At the DFT (PBEsol) level, CsH₂N (No. 1) shows a lattice constant a of 4.180 Å, a lattice constant b of 4.491 Å and a lattice constant c of 4.519 Å. According to r2SCAN+rVV10 with HSE06 band edges, an O_S center in 3R-tungsten disulfide (site 3a at 0 0 0.25, in the growth that favours it most) has a formation energy with Fermi level at valence band top (charge 0) of 0.45 eV.